Simulation summary

AsSeCl (space group C2/m) (at 1 GPa) was studied in DFT-LDA, where its lowest zone-center optical phonon frequency (negative if imaginary) equals 71.68 cm-1.
tetragonal Ru-Pt-Al compound Ru4PtAl5 (space group P4/mmm) was studied in HSE06 hybrid DFT, where its lowest zone-center optical phonon frequency (negative if imaginary) equals 67.19 cm-1.
Within r2SCAN meta-GGA, rutile vanadium dioxide (space group P42/mnm) (-1% uniaxial strain along [110]) is found to have a lowest zone-center optical phonon frequency (negative if imaginary) of -300.1 cm-1.
Within rVV10, β-KrF2 (space group P42/mnm) (at 2 GPa) is found to have a lowest zone-center optical phonon frequency (negative if imaginary) of 40.69 cm-1.